Compound; Space group; Method; V-number; Polarization anisotropy of the absorption onset [eV]; High-frequency dielectric constant ε∞ in the independent-particle approximation; Maximum theoretical power conversion efficiency (PCE) of a solar absorber layer 500 nm thick [%]; Optical absorption coefficient α at 589 nm [per μm]
alpha-Bi2O2(SeO3); Aem2; r²SCAN with independent particles and HSE06's gap; 24.1; 0.31; 4.47; 0.0; 0.00